Computed values

Compound  Symmetry  Theory  Mean Bader atomic volume of platinum [Å³]  Mean Bader atomic volume of carbon [Å³]  Mean Bader atomic volume of oxygen [Å³]  Mean Bader atomic volume of nitrogen [Å³]  Mean Bader atomic volume of hydrogen [Å³]  Mean Bader atomic volume of chlorine [Å³]
triclinic C8H18Cl2N6O4Pt  P-1, triclinic  r2SCAN+rVV10  20.7  6.8  17.6  12.8  4.3  28.9